PET-OMat-S (machine-learned potential) run on HfGaSi in Imma, orthorhombic finished: formation energy = -0.19 eV per atom
r2SCAN+rVV10 run on La6Ge2Te3Se in C2/m finished: mean atomic volume = 31.9 Å3/atom
GW (G₀W₀@r2SCAN) run on SmTiO2N in Pmc2_1, orthorhombic, start: r²SCAN (remark: 4f levels left out) finished: calculated energy band gap = 2.91 eV
r2SCAN+rVV10 run on C13H8BrNO3S in P-1, triclinic finished: N 2p electron count per atom (filled states) = 1.9, nitrogen 2p band centre (filled states only, valence band top at zero) = -8.00 eV, S 3p electron count per atom (filled states) = 3.7, sulfur 3p band centre (filled states only, valence band top at zero) = -3.22 eV, Br 4p electron count per atom (filled states) = 4.9, bromine 4p band centre (filled states only, valence band top at zero) = -2.34 eV
r2SCAN meta-GGA run on fergusonite lutetium tantalate in C2/c, monoclinic, at T = 600 K finished: ω at 50% κ_ph accumulation = 69 cm-1, ω at 90% κ_ph accumulation = 389 cm-1
r2SCAN+rVV10 run on cubic ScPt(110)/rock-salt KH(110) interface finished: smallest cross-interface atomic separation = 2.07 angstrom, interfacial dipole = 2.56 eV
r2SCAN+rVV10 run on amorphous Ta42Hf39Al19 oxide (remark: a learned potential made the glass; this method failed its lab check; its conductivities tend to be low) finished: Allen-Feldman thermal conductivity at 100 K = 0.367 W/m-K, Allen-Feldman thermal conductivity at 150 K = 0.502 W/m-K, Allen-Feldman thermal conductivity at 200 K = 0.605 W/m-K, Allen-Feldman thermal conductivity at 250 K = 0.683 W/m-K, Allen-Feldman thermal conductivity at 400 K = 0.817 W/m-K, Allen-Feldman thermal conductivity at 500 K = 0.862 W/m-K
DFT (PBEsol) run on CoIr2Al2 in I4/mmm finished: N(E) within ~0.2 eV of E_F = 0.797 states/eV per atom, degree of spin polarisation around E_F = -35.16 %, maximum local spin moment = 1.961 μ_B
r2SCAN meta-GGA run on AuVS2 in P6_3/mmc, hexagonal finished: slope of ln(magnetic moment) vs. ln(volume) = 8.05, hydrostatic bulk modulus = 67.1 GPa
r2SCAN meta-GGA run on Ag3P11 in Cm finished: electronic band gap at the r2SCAN level without SOC = 0.96 eV
GFN1-xTB (tight binding) run on GaAlPAs in Pmm2, orthorhombic, (001) in-plane biaxial strain of -3%, no out-of-plane cell relaxation finished: energy relative to the unstrained structure = 20.24 meV atom⁻¹, direction-averaged in-plane stress σ_ip (positive for tension) = -5.254 GPa
HSE06 hybrid DFT run on Ag2Cr2GeS6 in C2/m, (001) surface, ending in half a plane of Ag over 3 S, from the bulk band edges finished: surface ionization potential (IP) = 4.61 eV